| crystal | symmetry | theory | result |
|---|---|---|---|
| Y4AsPSe2 | P2/m, #10 | DFT-r2SCAN | hull distance 1 meV atom⁻¹; cohesion energy 5.49 eV per atom; DOS at the Fermi level 0.35 per eV per atom; bare Sommerfeld coefficient 6.56 mJ/(mol K²); volumetric mass density 5.38 g/cm³ |
| SnCu8Mg3 | R3m, #160 | DFT-r2SCAN | hull distance 10 meV atom⁻¹; cohesion energy 3.41 eV per atom; DOS at the Fermi level 0.38 per eV per atom; bare Sommerfeld coefficient 10.7 mJ/(mol K²); volumetric mass density 6.85 g/cm³; spin-orbit-corrected formation energy per atom -0.111 eV per atom |